First-principles data

orthorhombic BaAl<sub>2</sub>Si<sub>2</sub> [#63], electrons in the conduction band | r²SCAN with spin–orbit coupling (remark: The undoped crystal's own electrons and holes change the coefficient by 10 μV/K or more up to 10²¹ per cm³ at 300 K, up to 10²¹ at 600 K and up to 10²¹ at 900 K, and the second set's often at heavier doping and lower temperature too. Those values hang on the overlap, and on giving electrons and holes the same relaxation time. r2SCAN can close a real gap) | maximum S²σ/τ at 900 K 1.2 ×10¹⁰ W/(m K² s)
monoclinic Ge<sub>3</sub>Se<sub>2</sub>S [#12], electrons in the conduction band | r²SCAN with spin–orbit coupling (remark: The undoped crystal's own electrons and holes change the coefficient by 10 μV/K or more up to 10¹⁹ per cm³ at 300 K, up to 10¹⁹ at 600 K and up to 10²⁰ at 900 K, and the second set's often at heavier doping and lower temperature too. Those values, of which some even have their sign reversed, hang on the overlap, and on giving electrons and holes the same relaxation time. r2SCAN can close a real gap. HSE06 gives these bands a gap of 0.15 eV) | maximum S²σ/τ at 300 K 17 ×10¹⁰ W/(m K² s) | maximum S²σ/τ at 600 K 66 ×10¹⁰ W/(m K² s) | maximum S²σ/τ at 900 K 130 ×10¹⁰ W/(m K² s)
orthorhombic CaZnO<sub>2</sub> [#62], electrons in the conduction band | r²SCAN with spin–orbit coupling | maximum S²σ/τ at 300 K 2.5 ×10¹⁰ W/(m K² s) | maximum S²σ/τ at 600 K 6.9 ×10¹⁰ W/(m K² s) | maximum S²σ/τ at 900 K 12 ×10¹⁰ W/(m K² s)
orthorhombic strontium pyrotantalate (Sr<sub>2</sub>Ta<sub>2</sub>O<sub>7</sub>) [#63], free holes | r²SCAN with spin–orbit coupling | maximum S²σ/τ at 300 K 12 ×10¹⁰ W/(m K² s) | maximum S²σ/τ at 600 K 25 ×10¹⁰ W/(m K² s) | maximum S²σ/τ at 900 K 35 ×10¹⁰ W/(m K² s)
orthorhombic tantalum nickel sulfide (Ta<sub>2</sub>NiS<sub>5</sub>) [#63], free holes | HSE06 with spin–orbit coupling | maximum S²σ/τ at 300 K 10 ×10¹⁰ W/(m K² s) | maximum S²σ/τ at 600 K 19 ×10¹⁰ W/(m K² s) | maximum S²σ/τ at 900 K 23 ×10¹⁰ W/(m K² s)
Y3CuGeS7 [P63], electrons | HSE06 with spin–orbit coupling | max. power factor/τ (Seebeck magnitude ≥ 100 μV/K, T = 300 K) 21 ×10¹⁰ W/(m K² s)
monoclinic SrSnGeO<sub>5</sub> [#15], free holes | r²SCAN with spin–orbit coupling | maximum S²σ/τ at 300 K 15 ×10¹⁰ W/(m K² s) | maximum S²σ/τ at 600 K 19 ×10¹⁰ W/(m K² s) | maximum S²σ/τ at 900 K 19 ×10¹⁰ W/(m K² s)
Mg3HgSe4 [P-43m], holes | r²SCAN with spin–orbit coupling | maximum S²σ/τ at 300 K 11 ×10¹⁰ W/(m K² s) | maximum S²σ/τ at 600 K 36 ×10¹⁰ W/(m K² s) | maximum S²σ/τ at 900 K 54 ×10¹⁰ W/(m K² s)
orthorhombic ordered Mg<sub>0.5</sub>Zn<sub>0.5</sub>Se [#26], electrons in the conduction band | r²SCAN with spin–orbit coupling | maximum S²σ/τ at 300 K 1.7 ×10¹⁰ W/(m K² s) | maximum S²σ/τ at 600 K 4.7 ×10¹⁰ W/(m K² s) | maximum S²σ/τ at 900 K 8.5 ×10¹⁰ W/(m K² s)
tetragonal zircon BiVO4 [I41/amd], holes | r²SCAN with spin–orbit coupling | maximum S²σ/τ at 300 K 11 ×10¹⁰ W/(m K² s) | maximum S²σ/τ at 600 K 30 ×10¹⁰ W/(m K² s) | maximum S²σ/τ at 900 K 43 ×10¹⁰ W/(m K² s)
monoclinic Sn<sub>3</sub>S<sub>4</sub> [#12], free holes | HSE06 with spin–orbit coupling | max. power factor/τ (Seebeck magnitude ≥ 100 μV/K, T = 300 K) 4.1 ×10¹⁰ W/(m K² s)
tetragonal Ag<sub>2</sub>BeGeO<sub>4</sub> [#82], electrons in the conduction band | HSE06 with spin–orbit coupling | maximum S²σ/τ at 300 K 2.4 ×10¹⁰ W/(m K² s) | maximum S²σ/τ at 600 K 6.8 ×10¹⁰ W/(m K² s) | maximum S²σ/τ at 900 K 12 ×10¹⁰ W/(m K² s)
monoclinic BaMg<sub>3</sub>Sn<sub>2</sub> [#12], free holes | HSE06 with spin–orbit coupling | maximum S²σ/τ at 300 K 1.6 ×10¹⁰ W/(m K² s) | maximum S²σ/τ at 600 K 5.7 ×10¹⁰ W/(m K² s) | maximum S²σ/τ at 900 K 8.9 ×10¹⁰ W/(m K² s)
orthorhombic Ca(SCN)<sub>2</sub>·2H<sub>2</sub>O [#62], electrons in the conduction band | r²SCAN with spin–orbit coupling | maximum S²σ/τ at 300 K 11 ×10¹⁰ W/(m K² s) | maximum S²σ/τ at 600 K 21 ×10¹⁰ W/(m K² s) | maximum S²σ/τ at 900 K 26 ×10¹⁰ W/(m K² s)
rhombohedral CaAg<sub>6</sub>F<sub>8</sub> [#148], electrons in the conduction band | r²SCAN with spin–orbit coupling (remark: The undoped crystal's own electrons and holes change the coefficient by 10 μV/K or more up to 10¹⁸ per cm³ at 900 K, and the second set's often at heavier doping and lower temperature too. Those values hang on the gap, and on giving electrons and holes the same relaxation time. r2SCAN usually makes a gap too narrow. HSE06 gives these bands a gap of 2.36 eV) | maximum S²σ/τ at 300 K 3.0 ×10¹⁰ W/(m K² s) | maximum S²σ/τ at 600 K 8.4 ×10¹⁰ W/(m K² s) | maximum S²σ/τ at 900 K 15 ×10¹⁰ W/(m K² s)
monoclinic Ag<sub>2</sub>P<sub>2</sub>O<sub>5</sub>F<sub>2</sub> [#15], electrons in the conduction band | r²SCAN with spin–orbit coupling | maximum S²σ/τ at 300 K 3.0 ×10¹⁰ W/(m K² s) | maximum S²σ/τ at 600 K 8.2 ×10¹⁰ W/(m K² s) | maximum S²σ/τ at 900 K 15 ×10¹⁰ W/(m K² s)
monoclinic SrBiO<sub>3</sub> [#12], free holes | HSE06 with spin–orbit coupling | maximum S²σ/τ at 300 K 23 ×10¹⁰ W/(m K² s) | maximum S²σ/τ at 600 K 47 ×10¹⁰ W/(m K² s) | maximum S²σ/τ at 900 K 66 ×10¹⁰ W/(m K² s)
orthorhombic BaLa<sub>2</sub>Ti<sub>3</sub>O<sub>10</sub> [#63], electrons in the conduction band | HSE06 with spin–orbit coupling | maximum S²σ/τ at 300 K 4.1 ×10¹⁰ W/(m K² s) | maximum S²σ/τ at 600 K 7.9 ×10¹⁰ W/(m K² s) | maximum S²σ/τ at 900 K 12 ×10¹⁰ W/(m K² s)
orthorhombic ordered SbTe<sub>0.5</sub>S<sub>2.5</sub> [#63], electrons in the conduction band | HSE06 with spin–orbit coupling | maximum S²σ/τ at 300 K 18 ×10¹⁰ W/(m K² s) | maximum S²σ/τ at 600 K 42 ×10¹⁰ W/(m K² s) | maximum S²σ/τ at 900 K 67 ×10¹⁰ W/(m K² s)
tetragonal RhSnSbO<sub>6</sub> [#102], electrons in the conduction band | r²SCAN with spin–orbit coupling | max. power factor/τ (Seebeck magnitude ≥ 100 μV/K, T = 300 K) 5.7 ×10¹⁰ W/(m K² s) | max. power factor/τ (Seebeck magnitude ≥ 100 μV/K, T = 600 K) 24 ×10¹⁰ W/(m K² s)
rhombohedral Mg<sub>2</sub>InSbO<sub>6</sub> [#146], free holes | r²SCAN with spin–orbit coupling | maximum S²σ/τ at 300 K 28 ×10¹⁰ W/(m K² s) | maximum S²σ/τ at 600 K 28 ×10¹⁰ W/(m K² s) | maximum S²σ/τ at 900 K 26 ×10¹⁰ W/(m K² s)
Ba3Ag2S4 [C2/m], electrons | r²SCAN with spin–orbit coupling | maximum S²σ/τ at 300 K 7.4 ×10¹⁰ W/(m K² s) | maximum S²σ/τ at 600 K 18 ×10¹⁰ W/(m K² s) | maximum S²σ/τ at 900 K 28 ×10¹⁰ W/(m K² s)
monoclinic praseodymium pentaphosphide (PrP<sub>5</sub>) [#11], electrons in the conduction band | r²SCAN with spin–orbit coupling (remark: The undoped crystal's own electrons and holes change the coefficient by 10 μV/K or more up to 10¹⁸ per cm³ at 300 K, up to 10¹⁹ at 600 K and up to 10²⁰ at 900 K, and the second set's often at heavier doping and lower temperature too. Those values hang on the gap, and on giving electrons and holes the same relaxation time. r2SCAN usually makes a gap too narrow. In the DFT code and without spin-orbit coupling, HSE06 gives these bands a gap of 0.53 eV) | max. power factor/τ (Seebeck magnitude ≥ 100 μV/K, T = 600 K) 9.7 ×10¹⁰ W/(m K² s)
double perovskite Ba<sub>2</sub>CaMoO<sub>6</sub>, free holes | HSE06 with spin–orbit coupling | maximum S²σ/τ at 300 K 35 ×10¹⁰ W/(m K² s) | maximum S²σ/τ at 600 K 57 ×10¹⁰ W/(m K² s) | maximum S²σ/τ at 900 K 65 ×10¹⁰ W/(m K² s)